First-principles data

Within r2SCAN+rVV10, BiLa₇Sb₂N₂ [I4/mmm, tetragonal] is found to have an interband ε2 (0.5 eV) of 48, an interband ε2 (0.75 eV) of 34, an interband ε2 (1 eV) of 21, an interband ε2 (1.25 eV) of 13, an interband ε2 (1.5 eV) of 6.4 and an interband ε2 (2 eV) of 4.6. Au(001) on Ta2O5(100) (B-type pentoxide structure) was studied in r2SCAN+rVV10, where its spacing equals 2.40 Å. Within DFT (r2SCAN), K₃NaS₂O₆ [P3̄m1, trigonal] is found to have a volume of 16 Å³/atom. Within MACE-MPA-0+D3(BJ) (machine-learned potential), NbY₃O₇ [Pnma, orthorhombic] is found to have a bulk modulus of 133 GPa. Within HSE12, NdBaN [P4/nmm, tetragonal] is found to have a largest spin moment on one atom of 3.021 μB. A single palladium impurity atom in Ni₂Si [Pnma, orthorhombic] was studied in DFT (r2SCAN) (remark: it replaces Ni), where its heat of solution at saturation equals 0.55 eV and its change of volume equals 5.5 Å³ per solute atom. Within DFT (r2SCAN), ScZrIn [P63/mmc] is found to have a computed band gap of 0.0 eV. Within DFT (PBEsol), AlIn₂Sc₂N₅ [R3m, rhombohedral] (on the lattice of Sc2Ga2AlN5) is found to have a lowest optical phonon at the zone centre (negative if imaginary) of 108.2 cm⁻¹, a mean electronic relative permittivity of 8.012, a long-wavelength refractive index (mean over directions) of 2.831 and a birefringence (extraordinary less ordinary index) of -0.070. In experiments on Y2O3 (monoclinic, C2/m), the mean surface energy is 2.78 J/m² (surface enthalpy). A (100)-oriented surface of monoclinic Y₂O₃ [C2/m, monoclinic] (half a plane of O termination above YO) was studied in DFT (r2SCAN), where its surface energy equals 1.2 J/m2. Within DFT (r2SCAN), PtNi₃Sc₂Si₄ [P4̄m2, tetragonal] is found to have a density of 6.72 g/cm³. N replacing O in SrBi₆O₂₀P₄ [P1̄, triclinic] (site 2i at 0.32 0.91 0.9, in the growth that favours it most) was studied in r2SCAN with HSE06 band edges (remark: further charges may be stable), where its formation energy with Fermi level in mid gap equals 2.42 eV. C₂₀H₁₀N₂ [P1̄, triclinic] (at 4 GPa) was studied in TASK, where its electron effective mass equals 2.12 m_e. MoI3 [P63/mcm] (at 300 K) was studied in r2SCAN+U+rVV10, where its lattice thermal conductivity equals 2.7 W/(m K), its isotopically pure lattice thermal conductivity equals 2.8 W/(m K), its lattice thermal conductivity in 100 nm grains equals 2.0 W/(m K), its lattice thermal diffusivity equals 2.5 mm²/s, its isochoric heat capacity equals 1.07 MJ/(m³ K) and its heat capacity weighted anharmonic linewidth percent of frequency equals 1.2. Within r2SCAN shifted to the HSE06 gap, HoLiS₂ [R3̄m, rhombohedral] is found to have a refractive index at long wavelengths of 2.31, an electronic permittivity of 5.35, a refractive index at 589 nm of 2.42, a birefringence at long wavelengths of 0.093, a birefringence at 589 nm of 0.114 and a Abbe number of 16. Within r2SCAN+rVV10, AsSe₂ [C2, monoclinic] is found to have a bulk modulus of 19 GPa. Within PET-OMAD-S (machine-learned potential), In₂Ta₂C [R3̄m, rhombohedral] is found to have a lowest optical phonon at the zone centre (negative if imaginary) of 68.30 cm⁻¹. Within hybrid DFT (HSE06), SrLaAuS3 [P21/m] is found to have a computed least direct gap of 1.10 eV, a computed band gap with spin-orbit coupling of 1.05 eV and a computed least direct gap with spin-orbit coupling of 1.05 eV. The (211) surface of OsSi [Pm-3m] was studied in DFT (LDA), where its surface energy equals 2.5 J/m2. Within DFT (r2SCAN), La3Ti2N6 [I4/mmm] is found to have a unscreened plasma energy of free electrons of 2.31 eV, a least unscreened plasma energy over polarisations of 0.15 eV, a lowest plasmon of 0.82 eV, an interband onset of 0.91 eV, a width of clear window above plasmon of 0.09 eV and a sunlight absorbed by an opaque piece of 71 %. Within r2SCAN+U, KNi₄P₃O₁₂ [Pnnm, orthorhombic] is found to have an other spins edge below the valence band top of 0.38 eV and an other spins edge above the conduction band bottom of 0.29 eV. SnPbGe2Te6 [P312] (-1% biaxial strain in the (0001) plane) was studied in r2SCAN+rVV10, where its volume equals 33 Å³/atom. Within r2SCAN+rVV10, Fm-3m KCl(100) on R-3m GeSb2Te4(0001) is found to have a work of separation of 0.19 J/m², a shortest distance across of 3.63 Å and an interface dipole of -0.30 eV. Sn₂TlSe₃ [P3̄m1, trigonal] was studied in r2SCAN+rVV10, from the optical spectrum, where its plasma energy of the free electrons equals 3.73 eV. An interstitial H atom in BaGe₂O₅ [Cmce, orthorhombic] (in the growth that favours it most) was studied in r2SCAN with HSE06 band edges (remark: further charges may be stable), where its formation energy with Fermi level at valence band top (charge +1) equals -2.39 eV and its formation energy with Fermi level at valence band top (charge -1) equals 5.36 eV. ZnNiCaGe₂ [I4̄m2, tetragonal] was studied in DFT (r2SCAN), where its electrons per atom (filled shells, Ni 3d) equals 9.0, its band centre from the Fermi level (filled shells, Ni 3d) equals -1.67 eV, its electrons per atom (filled shells, Zn 3d) equals 9.9, its band centre from the Fermi level (filled shells, Zn 3d) equals -7.78 eV, its electrons per atom (filled shells, Ge 4s) equals 1.6 and its band centre from the Fermi level (filled shells, Ge 4s) equals -9.06 eV. In₂La₃ [Immm, orthorhombic] was studied in PET-OMAD-S (machine-learned potential) (remark: without LO-TO splitting), where its highest zone-center phonon equals 156 cm-1. Th₄N₃ [I4/mmm, tetragonal] was studied in DFT (r2SCAN), where its computed band gap equals 0.0 eV. Within a dielectric-dependent hybrid+SOC, the SrₓPb₁₋ₓZrO₃ (x = 0.5)/BaSnO₃ interface grown on BaSnO₃(001) is found to have a hole barrier from the first layer into the second of 1.238 eV, a computed first layer's gap of 4.332 eV and a computed second layer's gap of 3.031 eV. Within hybrid DFT (HSE06), ZnMg₂S₃ [Cc, monoclinic] (on the lattice of Mg2ZnSe3) is found to have a computed band gap of 3.3 eV. CaAtCl [C2/m] was studied in hybrid DFT (HSE06), where its computed band gap equals 4.4 eV. Within DFT (r2SCAN), VCr₄CuS₈ [P3m1, trigonal] is found to have a formation energy of -1.0 eV/atom. Within r2SCAN+rVV10, a bilayer with MoSeTe on top of WTeSe is found to have a binding energy of 17.58 meV/Å², a spacing of 3.733 Å and an interface dipole of -0.083 eV.